DFT results

HSE gives SrPd₃O₆ [Cmmm, orthorhombic] a magnetic moment of 0.00 μB/formula unit.
r²SCAN gives SrZnAs₂O₇ [P2₁/c, monoclinic] a magnetic moment of 0.00 μB/formula unit.
HSE gives MgSiP₂ [Pna2₁, orthorhombic] a magnetic moment of 0.00 μB/formula unit.
r²SCAN predicts that Mn3C2 [R-3c] has a magnetic moment of 6.77 μB/formula unit.
r²SCAN gives RbNa2Tl2In2I7 [I4/mmm] a magnetic moment of 0.00 μB/formula unit.
HSE06+D3 predicts that BeAl2SiN4 [I-42m] has a magnetic moment of 0.00 μB/formula unit.
r2SCAN+rVV10 predicts that WBi₃ [Pnma, orthorhombic] has a magnetic moment of 0.00 μB/formula unit.
r2SCAN+rVV10 predicts that Na₃ThCl₆F [P6₃mc, hexagonal] has a magnetic moment of 0.00 μB/formula unit.
HSE gives CoAgCu3 [R3m] (remark: another spin order may be lower) a magnetic moment of 1.87 μB/formula unit.
GGA-PBEsol predicts that TmAu2 [I4/mmm] (remark: other calculations of this phase find no net moment) has a magnetic moment of 1.44 μB/formula unit.
r²SCAN predicts that Li₂Cu₂IrO₆ [C2/m, monoclinic] has a magnetic moment of 0.00 μB/formula unit.
r²SCAN gives NaCa₄(BO₃)₃ [Pm, monoclinic] a magnetic moment of 0.00 μB/formula unit.